DFT results

At the MACE-MPA-0 (machine-learned potential) level, Ga3AlSb4 in Cm shows a unit cell volume of 477.2 Å³ and a number of formula units Z of 2.
At the r2SCAN+U+rVV10 level, Pb2Mn5O12 in P-1 shows a unit cell volume (19 atoms) of 246.8 Å³.
According to r²SCAN, La8Rh5Pd in I-4 has a unit cell volume (Z = 2) of 735.3 Å³.
At the PET-OMat-S (machine-learned potential) level, Sr2Pd4P3 in I-4m2 shows a unit cell volume of 347.4 Å³ and a number of atoms in the cell of 18.